We ran r2SCAN on SnV3S6 (P6322) and found that its E_hull is 77 meV atom⁻¹, its E_coh per atom is 4.48 eV per atom, its electronic density of states at the Fermi level N(EF) is 0.38 per eV per atom, its γ_band is 9.0 mJ/(mol K²), its ρ is 3.95 g/cc and its formation energy per atom including spin-orbit coupling is -0.980 eV per atom. We ran r2SCAN on SrCu2Zn (R3m) and found that its E_hull is 24 meV atom⁻¹, its E_coh per atom is 2.90 eV per atom, its electronic density of states at the Fermi level N(EF) is 0.44 per eV per atom, its γ_band is 4.16 mJ/(mol K²) and its ρ is 5.63 g/cc. We ran r2SCAN on Ag3Fe(CN)6 (P-31m) and found that its entropy of lattice vibrations at 50 K is 80 J/(mol K), its entropy of lattice vibrations at 100 K is 168 J/(mol K), its entropy of lattice vibrations at 200 K is 307 J/(mol K), its entropy of lattice vibrations at 298 K is 416 J/(mol K), its entropy of lattice vibrations at 600 K is 638 J/(mol K) and its entropy of lattice vibrations at 1000 K is 818 J/(mol K). We ran r2SCAN on Ta4Cr2C3P3 (C2/c) and found that its E_hull is 74 meV atom⁻¹, its E_coh per atom is 6.61 eV per atom, its electronic density of states at the Fermi level N(EF) is 0.32 per eV per atom, its γ_band is 9.1 mJ/(mol K²), its ρ is 10.34 g/cc and its formation energy per atom including spin-orbit coupling is -0.628 eV per atom. When CuAu3Al2 (Imma) is calculated with r2SCAN, the E_hull is 57 meV atom⁻¹, the E_coh per atom is 3.82 eV per atom, the electronic density of states at the Fermi level N(EF) is 0.23 per eV per atom, the γ_band is 3.24 mJ/(mol K²), the ρ is 12.7 g/cc and the formation energy per atom including spin-orbit coupling is -0.281 eV per atom. When Sr2MgGa4Sn3 (P-4m2) is calculated with r2SCAN, the E_hull is 118 meV atom⁻¹, the E_coh per atom is 2.99 eV per atom, the electronic density of states at the Fermi level N(EF) is 0.31 per eV per atom, the γ_band is 7.3 mJ/(mol K²), the ρ is 5.40 g/cc and the formation energy per atom including spin-orbit coupling is -0.342 eV per atom. When MnFe3Al6 (Amm2) is calculated with PBEsol+DMFT, the electronic specific heat coefficient Cel/T is 63.11 mJ/(mol K²). We ran r2SCAN on CuMg4O5 (C2/m) and found that its entropy of lattice vibrations at 50 K is 3 J/(mol K), its entropy of lattice vibrations at 100 K is 21 J/(mol K), its entropy of lattice vibrations at 200 K is 88 J/(mol K), its entropy of lattice vibrations at 298 K is 154 J/(mol K), its entropy of lattice vibrations at 600 K is 304 J/(mol K) and its entropy of lattice vibrations at 1000 K is 426 J/(mol K).